TiW (Amm2)
functional: r2SCAN
λ$_{e}$-ph: 0.52
share of the total EPC constant due to the three lowest-frequency phonon branches: 18 %
superconducting critical temperature T$_{c}$: 1.6 K
T$_{c}$ (anisotropic): 1.7 K
T$_{c}$^McMillan: 1.9 K
Allen–Dynes T$_{c}$: 1.9 K

LaRh2P2 (P4/nmm)
functional: r2SCAN
λ$_{e}$-ph: 0.48
share of the total EPC constant due to the three lowest-frequency phonon branches: 15 %
superconducting critical temperature T$_{c}$: 1.2 K
T$_{c}$ (anisotropic): 1.5 K
T$_{c}$^McMillan: 1.4 K
Allen–Dynes T$_{c}$: 1.4 K

La$_{2}$Ru$_{2}$Zn$_{3}$ (C2/m)
functional: r2SCAN
λ$_{e}$-ph: 0.71
share of the total EPC constant due to the three lowest-frequency phonon branches: 41 %
superconducting critical temperature T$_{c}$: 2.6 K
T$_{c}$ (anisotropic): 3.2 K
T$_{c}$^McMillan: 2.8 K
Allen–Dynes T$_{c}$: 2.9 K

L12 FeNi$_{3}$ (Pm$\bar{3}$m)
functional: PBEsol
minority-spin electron-phonon coupling constant λ: 0.24
λ$_{tr}$ (minority spin): 0.30

InNbS2 (P-6m2)
functional: r2SCAN
λ$_{e}$-ph: 0.70
share of the total EPC constant due to the three lowest-frequency phonon branches: 57 %
superconducting critical temperature T$_{c}$: 2.4 K
T$_{c}$ (anisotropic): 3.0 K
T$_{c}$^McMillan: 3.1 K
Allen–Dynes T$_{c}$: 3.2 K

ZrPd$_{2}$Si$_{2}$ (I4/mmm)
functional: r2SCAN
λ$_{e}$-ph: 0.53
share of the total EPC constant due to the three lowest-frequency phonon branches: 45 %
superconducting critical temperature T$_{c}$: 1.4 K
T$_{c}$ (anisotropic): 1.6 K
T$_{c}$^McMillan: 1.6 K
Allen–Dynes T$_{c}$: 1.6 K

MnFeB$_{2}$ (Amm2)
functional: PBEsol
minority-spin electron-phonon coupling constant λ: 0.69
λ$_{tr}$ (minority spin): 0.74

Ti6ON2 (P-31m)
functional: r2SCAN
λ$_{e}$-ph: 0.43
share of the total EPC constant due to the three lowest-frequency phonon branches: 21 %
superconducting critical temperature T$_{c}$: 0.89 K
T$_{c}$ (anisotropic): 0.76 K
T$_{c}$^McMillan: 1.0 K
Allen–Dynes T$_{c}$: 1.1 K

Sc3GeN (Cmcm)
functional: r2SCAN
λ$_{e}$-ph: 0.31
share of the total EPC constant due to the three lowest-frequency phonon branches: 24 %
superconducting critical temperature T$_{c}$: 0.00 K
T$_{c}$ (anisotropic): 0.14 K
phonon-enhanced Sommerfeld coefficient: 8.0 mJ/(K² mol of formula units)
total DOS at the Fermi level (both spins): 0.52 per eV per atom

HoNiAl (P-62m)
functional: r2SCAN
λ$_{e}$-ph: 0.57
share of the total EPC constant due to the three lowest-frequency phonon branches: 26 %
superconducting transition temperature neglecting 4f magnetic moments: 1.8 K
anisotropic-gap critical temperature with the 4f electrons treated as non-magnetic: 2.0 K
critical temperature T$_{c}$ from McMillan's formula with 4f magnetism ignored: 2.1 K
superconducting transition temperature from the Allen–Dynes equation without 4f moments: 2.2 K

Zr$_{10}$Ge$_{6}$C (P$\bar{3}$1m)
functional: r2SCAN
λ$_{e}$-ph: 0.37
share of the total EPC constant due to the three lowest-frequency phonon branches: 17 %
superconducting critical temperature T$_{c}$: 0.16 K
T$_{c}$ (anisotropic): 0.17 K
T$_{c}$^McMillan: 0.18 K
Allen–Dynes T$_{c}$: 0.18 K

CaAuSn (Imm2)
functional: PBEsol+SOC
λ$_{e}$-ph: 0.27
share of the total EPC constant due to the three lowest-frequency phonon branches: 35 %
superconducting critical temperature T$_{c}$: 0.00 K
T$_{c}$ (anisotropic): 0.00 K
phonon-enhanced Sommerfeld coefficient: 2.7 mJ/(K² mol of formula units)
total DOS at the Fermi level (both spins): 0.30 per eV per atom

HfRh4Zn2Al (P4/mmm)
functional: r2SCAN
λ$_{e}$-ph: 0.11
share of the total EPC constant due to the three lowest-frequency phonon branches: 28 %
superconducting critical temperature T$_{c}$: 0.00 K
T$_{c}$ (anisotropic): 0.00 K
phonon-enhanced Sommerfeld coefficient: 4.9 mJ/(K² mol of formula units)
total DOS at the Fermi level (both spins): 0.23 per eV per atom

BaPtGe$_{3}$ (I4mm)
functional: r2SCAN
λ$_{e}$-ph: 0.40
share of the total EPC constant due to the three lowest-frequency phonon branches: 23 %
superconducting critical temperature T$_{c}$: 0.27 K
T$_{c}$ (anisotropic): 0.28 K
T$_{c}$^McMillan: 0.31 K
Allen–Dynes T$_{c}$: 0.31 K

Ta$_{3}$B$_{2}$ (P4/mbm)
functional: r2SCAN
λ$_{e}$-ph: 0.21
share of the total EPC constant due to the three lowest-frequency phonon branches: 11 %
superconducting critical temperature T$_{c}$: 0.00 K
T$_{c}$ (anisotropic): 0.00 K
phonon-enhanced Sommerfeld coefficient: 3.5 mJ/(K² mol of formula units)
total DOS at the Fermi level (both spins): 0.25 per eV per atom

Co$_{3}$CuN (Pm$\bar{3}$m)
functional: PBEsol
minority-spin electron-phonon coupling constant λ: 0.70
λ$_{tr}$ (minority spin): 0.86

VWMo$_{2}$ (Fm$\bar{3}$m)
functional: r2SCAN
λ$_{e}$-ph: 0.23
share of the total EPC constant due to the three lowest-frequency phonon branches: 26 %
superconducting critical temperature T$_{c}$: 0.00 K
T$_{c}$ (anisotropic): 0.00 K
phonon-enhanced Sommerfeld coefficient: 5.2 mJ/(K² mol of formula units)
total DOS at the Fermi level (both spins): 0.45 per eV per atom

Nb$_{4}$VS$_{8}$ (P6$_{3}$/mmc)
functional: PBEsol
minority-spin electron-phonon coupling constant λ: 0.18
λ$_{tr}$ (minority spin): 0.18

ScFe4Al8 (I4/mmm)
functional: PBEsol
minority-spin electron-phonon coupling constant λ: 0.32
λ$_{tr}$ (minority spin): 0.29

HfAsS (Immm)
functional: r2SCAN
λ$_{e}$-ph: 0.31
share of the total EPC constant due to the three lowest-frequency phonon branches: 24 %
superconducting critical temperature T$_{c}$: 0.00 K
T$_{c}$ (anisotropic): 0.00 K
phonon-enhanced Sommerfeld coefficient: 1.5 mJ/(K² mol of formula units)
total DOS at the Fermi level (both spins): 0.16 per eV per atom

Mn$_{3}$Sn$_{2}$ (Pnma)
functional: PBEsol
minority-spin electron-phonon coupling constant λ: 0.87
λ$_{tr}$ (minority spin): 0.87

half-Heusler MnPtSn
functional: PBEsol
minority-spin electron-phonon coupling constant λ: 0.32
λ$_{tr}$ (minority spin): 0.34

ScAg2 (I4/mmm)
functional: r2SCAN
λ$_{e}$-ph: 0.15
share of the total EPC constant due to the three lowest-frequency phonon branches: 39 %
superconducting critical temperature T$_{c}$: 0.00 K
T$_{c}$ (anisotropic): 0.00 K
phonon-enhanced Sommerfeld coefficient: 2.9 mJ/(K² mol of formula units)
total DOS at the Fermi level (both spins): 0.36 per eV per atom

BaCuIn2Ge (I4mm)
functional: r2SCAN
λ$_{e}$-ph: 0.34
share of the total EPC constant due to the three lowest-frequency phonon branches: 25 %
superconducting critical temperature T$_{c}$: 0.00 K
T$_{c}$ (anisotropic): 0.00 K
phonon-enhanced Sommerfeld coefficient: 4.7 mJ/(K² mol of formula units)
total DOS at the Fermi level (both spins): 0.30 per eV per atom